the RPA on the rivals' mixture (on r2SCAN's orbitals) gives Nb2BN (Cmcm, orthorhombic) an E_RPA(compound) − E_RPA(competing phases) of 8 meV/atom.